crystal	symmetry	system	theory	remark	result
YAgW2O8	P1, no. 1	-	r²SCAN	-	hole mass (at 19° from [10−1]) 2.0 m_e; hole mass (at 19° from a) 4.8 m_e; hole mass (at 17° from the normal to the ac plane) 11 m_e
SrB6 (strontium boride)	Pm-3m, no. 221	-	r²SCAN	-	vibrational free energy (50 K) 114 meV/atom; vibrational free energy (100 K) 113 meV/atom; vibrational free energy (200 K) 109 meV/atom; vibrational free energy (298 K) 100 meV/atom; vibrational free energy (600 K) 46 meV/atom; vibrational free energy (1000 K) -74 meV/atom
Sr3Ta6Si4O26	P-62m	Si vacancy	r2SCAN with HSE06 band edges	-	unpaired electrons (charge +3) 1; unpaired electrons (charge +2) 0.00; unpaired electrons (charge 0) 0.00; unpaired electrons (charge -2) 0.00; unpaired electrons (charge -3) 1
La6ScZn2	C2/m, no. 12	-	r²SCAN	-	states at the Fermi level per eV per atom of its element (La 5d) 1.05; states at the Fermi level per eV per atom of its element (La 4f) 0.13; states at the Fermi level per eV per atom of its element (Sc 3d) 1.14; states at the Fermi level per eV per atom of its element (Zn 3d) 0.012
SrTcMnP2	I-4m2, no. 119	-	HSE06	-	calculated band gap 0.00 eV
HfRh3B	Pm-3m, no. 221	-	r²SCAN	-	interband ε2 (0.5 eV) 14; interband ε2 (0.75 eV) 15; interband ε2 (1 eV) 20; interband ε2 (1.25 eV) 38; interband ε2 (1.5 eV) 37; interband ε2 (2 eV) 14
PtNiCuAl3	P3m1, no. 156	[1-100] axis strained uniaxially by +2.4%	vdW-DF-C09	-	density of states within about 0.2 eV of the Fermi level 0.255 states/eV per atom; uniaxial stress, positive in tension 3.067 GPa
Cs3Pr2TmS6	C2/m, no. 12	-	HSE06	4f levels left out	calculated band gap 3.00 eV
EuNbF6	R-3m, no. 166	-	r²SCAN	-	energy above hull 75 meV/atom; cohesive energy 5.31 eV/atom; density 3.57 g/cm³
BaAuSn2Ge	I4mm, no. 107	-	r²SCAN	-	interband ε2 (3 eV) 17; interband ε2 (5 eV) 5.4
CsK4GaO4	Pbca, no. 61	-	r²SCAN	-	hole mass (along b) 8.4 m_e
C10H10Cl6N2Pt	Ibam, no. 72	-	r2SCAN+rVV10	-	field gradient Vzz (N) 1.57 ×10²¹ V/m²; field gradient's asymmetry (N) 0.57; quadrupole coupling size (N) 0.774 MHz; highest NQR line (N) 0.692 MHz
LaNi5 on top of ZnO(0001)	-	-	r2SCAN with HSE06 band edges	this method failed its lab check	electron barrier -1.12 eV; hole barrier 3.62 eV
Ni5TlAs	P4/mmm, no. 123	-	r²SCAN	-	density 10.37 g/cm³; mean distance to the nearest neighbour 2.413 Å; lattice constant a 3.752 Å; lattice constant c 6.517 Å; mean distance from the Tl site to its 12 nearest neighbours 2.663 Å
Ba2Ca2P2S	I4/mmm, no. 139	-	r2SCAN+rVV10	-	energy above hull 208 meV/atom; cohesive energy 4.18 eV/atom; density 3.45 g/cm³
CrRh4ZnGa2	P4/mmm	-	r²SCAN	-	states at the Fermi level 0.62 per eV per atom
CaSc2Au4Al	R-3m, no. 166	-	r²SCAN	-	formation energy -0.76 eV/atom
TiW4B6	Cmmm, no. 65	-	r²SCAN	-	plasma frequency 5.44 eV; rms Fermi velocity 5.79 ×10⁵ m/s; resistivity times mean free path 10.4 ×10⁻¹⁶ Ω m²; lowest plasma frequency 4.65 eV; highest plasma frequency 5.84 eV; resistivity times mean free path along best axis 8.76 ×10⁻¹⁶ Ω m²
CuPd(110)–MoN(10−11) (δ-MoN type) interface	-	-	r2SCAN+rVV10	-	work of separation 3.11 J/m²; work of adhesion (at most twice the metal's surface energy) 3.11 J/m²; contact angle 54 degrees; spacing 1.90 Å
LaCu4	I-4m2	-	r²SCAN	-	density 7.88 g/cm³; energy above competing phases 8 meV/atom; cohesive energy 4.04 eV/atom; states at Fermi level 0.45 per eV per atom
ZnInCd3	Cm, no. 8	using the ZnInGa3 cell parameters	optB88-vdW	-	density of states within about 0.2 eV of the Fermi level 0.400 states/eV per atom
Y4Pt3Si	Pmm2	-	r²SCAN	-	unscreened plasma energy of free electrons 3.44 eV; least unscreened plasma energy over polarisations 1.89 eV; lowest plasmon 13.63 eV; sunlight absorbed by an opaque piece 45 %; daylight through a 10 nm film 29 %; width of hyperbolic range 0.00 eV
AgCuZnSiTe4	I-4, no. 82	n-type carriers	HSE06 + SOC	-	Seebeck coefficient at 300 K (doping 1e+18 per cm³) -378 μV/K; Seebeck coefficient at 300 K (doping 1e+19 per cm³) -196 μV/K; Seebeck coefficient at 300 K (doping 1e+20 per cm³) -66 μV/K; Seebeck coefficient at 300 K (doping 1e+21 per cm³) -26 μV/K
La5Y3Se8	R-3m, no. 166	-	r2SCAN+rVV10	-	reflectance (450 nm) 16 %; reflectance (550 nm) 34 %; reflectance (633 nm) 50 %; reflectance (650 nm) 55 %
Zn3Se2S	Cc, no. 9	hole carriers	HSE06 + SOC	-	Seebeck coefficient at 900 K (doping 1e+18 per cm³) 685 μV/K; Seebeck coefficient at 900 K (doping 1e+19 per cm³) 488 μV/K; Seebeck coefficient at 900 K (doping 1e+20 per cm³) 295 μV/K; Seebeck coefficient at 900 K (doping 1e+21 per cm³) 132 μV/K
K2BaHgSb2	Pmc21	-	HSE06	-	calculated least direct gap 0.33 eV; calculated band gap with spin-orbit coupling 0.15 eV; calculated least direct gap with spin-orbit coupling 0.15 eV
Na(110) on Ti-ended Ti2GaC(0001) (211 MAX structure)	-	-	r2SCAN+rVV10	-	work of separation 1.41 J/m²; work of adhesion (at most twice the metal's surface energy) 0.53 J/m²; contact angle 0 degrees; spacing 2.91 Å
HfIr3Zn2	Cmmm, no. 65	-	r²SCAN	-	plasma frequency 4.60 eV; rms Fermi velocity 8.08 ×10⁵ m/s; resistivity times mean free path 19.2 ×10⁻¹⁶ Ω m²; lowest plasma frequency 4.27 eV; highest plasma frequency 4.93 eV; resistivity times mean free path along best axis 17.0 ×10⁻¹⁶ Ω m²
Sr3Zn2In4	C2/m, no. 12	(100) surface plane, top layer In, then Sr	r²SCAN	-	work function 3.38 eV
Rb3La2PuO6	C2/m, no. 12	-	r²SCAN	-	sizes of spin moments (with spin-orbit coupling, Pu) 4.22 μB
Mg4PdAl	-	slab cut parallel to the (100) plane, t ≈ 10 Å, outermost Mg atoms replaced with Ag	HSE06	doubtful	work function 4.30 eV
Y6TeSe5	C2/m	-	r2SCAN+rVV10	-	band centre from the Fermi level (filled shells, Se 4p) -5.30 eV